Al$_4$C$_2$SeS (I$\bar{4}$), $\mathrm{Co_{Al}}$ center by HSE06 -> transition level above valence band (+1/0) 0.25 eV, transition level below conduction band (+1/0) 2.03 eV, transition level above valence band (0/-1) 1.22 eV, transition level below conduction band (0/-1) 1.07 eV
AgAuIn$_4$ (P4/mmm) by PET-OMat-S (machine-learned potential) (remark: without LO-TO splitting) -> top optical phonon 133 cm⁻¹
ScMg$_2$Zr (P4/mmm) by r2SCAN -> magnetisation 0.030 T, spin polarisation at Fermi level -21 %
Mn3Co4Sb (I4/mmm) by r2SCAN -> volume 12.4 Å³ per atom
Fe$_4$Ni$_3$ (P$\bar{1}$) by r2SCAN -> log moment slope with log volume 0.52
C$_{18}$H$_{20}$N$_2$NiO$_4$ (P$\bar{1}$) by r²SCAN+rVV10 -> bulk over shear modulus 2.57, longitudinal sound speed 3.60 km/s, transverse sound speed 1.82 km/s, mean sound speed 2.04 km/s, Debye temperature 299 K, minimum lattice thermal conductivity 0.97 W/(m K)
NaLiSn$_2$Cl$_6$ (R3) by PBEsol -> bulk modulus 16 GPa
BaSn$_2$ (P$\bar{3}$m1), hole-type charge carriers by HSE06 with spin–orbit coupling -> highest power factor over relaxation time (300 K) 9.2 ×10¹⁰ W/(m K² s), highest power factor over relaxation time (600 K) 11 ×10¹⁰ W/(m K² s), highest power factor over relaxation time (900 K) 17 ×10¹⁰ W/(m K² s)
Cu$_3$Zn(P$_2$O$_7$)$_2$ (P2$_1$/c) by r2SCAN -> energy above hull 52 meV/atom, cohesive energy 4.88 eV/atom, density 4.10 g/cm³
CaAgAu (Pnma) by r2SCAN -> field gradient Vzz (Ca) 0.85 ×10²¹ V/m², field gradient's asymmetry (Ca) 0.60, quadrupole coupling size (Ca) 0.841 MHz, highest NQR line (Ca) 0.173 MHz, field gradient Vzz (Ag) -2.46 ×10²¹ V/m², field gradient's asymmetry (Ag) 0.02
Pt$_5$Cu (Cmmm) by r2SCAN -> interband ε2 (3 eV) 11, interband ε2 (5 eV) 4.7
YSc$_2$Cu$_2$ (Cmcm) by r2SCAN -> absorption of a small sphere in water (400 to 700 nm) 25 μm²/μm³, absorption of a small sphere in water (700 to 1350 nm) 7.7 μm²/μm³
MgZnTeSe (R3m), $\mathrm{Te_{Se}}$ center, under the most favorable growth conditions for the defect by r²SCAN+rVV10 with HSE06 band edges (remark: Its formation energy is below zero at every Fermi level, so either the crystal takes up this defect in bulk, or a competing phase that would limit it isn't listed) -> formation energy with Fermi level in mid gap -0.11 eV
Sc6CoP2 (P-62m) by r2SCAN -> shear modulus 51.1 GPa, Young's modulus 129 GPa, Poisson ratio 0.26, density 3.83 g/cm³, hydrostatic bulk modulus 90.5 GPa, universal anisotropy index 0.25
ordered GaSb$_{0.125}$As$_{0.875}$ (F$\bar{4}$3m), electron carriers by r²SCAN with spin–orbit coupling (remark: The undoped crystal's own electrons and holes change the coefficient by 10 μV/K or more up to 10¹⁸ per cm³ at 900 K, and the second set's often at heavier doping and lower temperature too. Those values hang on the gap, and on giving electrons and holes the same relaxation time. r2SCAN usually makes a gap too narrow. HSE06 gives these bands a gap of 0.83 eV) -> highest power factor over relaxation time (300 K) 1.7 ×10¹⁰ W/(m K² s), highest power factor over relaxation time (600 K) 10 ×10¹⁰ W/(m K² s), highest power factor over relaxation time (900 K) 27 ×10¹⁰ W/(m K² s)
La$_6$IrSn$_2$(10$\bar{1}$0) surface (P$\bar{6}$2m), 22.0 Å thick by HSE06 -> density of states within about 0.2 eV of the Fermi level 0.753 states/eV per atom
orthorhombic YMnO3 (Pnma), at 300 K by r²SCAN+U -> frequency below which heat is carried (50%) 80 cm-1, frequency below which heat is carried (90%) 356 cm-1
AuSnSb$_2$ (I$\bar{4}$2d), $\mathrm{V_{Sb}}^{×}$ center, 32-atom supercell by LDA -> density of states within about 0.4 eV of the Fermi level 0.507 states/eV per atom
Sc$_2$HfIn (P2$_1$/m) by r2SCAN -> energy of formation -0.27 eV per atom
AuSn$_4$P$_2$ (C2/m) by r²SCAN+rVV10 -> elastic constant (C44) 18.1 GPa, elastic constant (C55) 30.9 GPa, elastic constant (C66) 17.2 GPa, elastic constant (C15) -7.6 GPa, elastic constant (C25) -2.8 GPa, elastic constant (C35) -7.8 GPa
Pb$_3$Mg$_2$Se$_5$ (R$\bar{3}$m), biaxially strained by +2% in the (11$\bar{2}$0) plane by LDA -> calculated smallest direct gap 0.708 eV
iron trifluoride (P6/mmm) by r²SCAN+U -> shear modulus 44 GPa, Young's modulus 114 GPa
Fe1 Mg30 O32 Sn1 (P4/mmm, no. 123) by r²SCAN+U -> electron mass (in the ab plane) 3.6 m_e, electron mass (along c) 2.4 m_e
cubic scandium mononitride, biaxially strained by +1.5% in the (110) plane by AM05 -> density of states within about 0.2 eV of the Fermi level 0.025 states/eV per atom
P63/mmc Ta2AlC(0001) on R-3m CaCN2(11-20), fit 3 by r²SCAN+rVV10 (remark: this method failed a lab check: work of separation) -> work of separation 1.56 J/m²
K$_2$AuBi (Cmcm), $\mathrm{Ge_{Bi}}$ center, 1 in every 8 substituted by RS-DDH -> calculated widest gap near the Fermi level 0.857 eV, calculated gap between filled and empty levels 0.857 eV, net spin moment of the cell 1 μB, largest spin moment on one atom 0.203 μB
TiRhPt$_2$ (P4/mmm) by r2SCAN -> mean Bader basin volume (Ti) 8.8 Å³, mean Bader basin volume (Rh) 15.1 Å³, mean Bader basin volume (Pt) 17.3 Å³
IrB (I41md), (102) surface by r2SCAN -> surface energy 1.83 J/m²
a-Ga$_{19}$Ge$_{25}$Te$_{10}$Se$_{46}$ by r²SCAN+rVV10 (remark: a learned potential made the glass) -> density 4.871 g/cm³, Young's modulus 30.845 GPa, mean coordination 3.073, mean bond length 2.523 Å, formation energy -0.310 eV/atom
ZnO(0001)B covered by hexagonal MoS$_2$(0001), coincidence cell 2 by r²SCAN+rVV10 -> work of separation 0.679 J/m², shortest distance across 2.27 Å
Hf$_2$SnS$_4$Se$_2$ (P3m1), biaxially strained by +0.75% in the (0001) plane by r²SCANh -> onset of strong absorption (10 per μm) 2.662 eV, reflectance at 589 nm 26.79 %, refractive index at 589 nm 3.146, extinction coefficient at 589 nm 0.003, refractive index at 193 nm 2.491, extinction coefficient at 193 nm 1.676
Na$_4$ZnAs$_2$ (R$\bar{3}$m), ε$_{biax}$ = -2.4% in the (0001) plane, all other strains zero by HSE06 -> calculated band gap 1.22 eV